First-principles data

When a Zn atom occupying a Ga lattice site in β-gallium oxide (C2/m) is calculated with r2SCAN, against HSE06's band edges, the depth ΔE of the deepest defect level from the closer of E$_c$ and E$_v$ is 1.48 eV and the depth of the impurity acceptor level above the top of the valence band is 1.48 eV.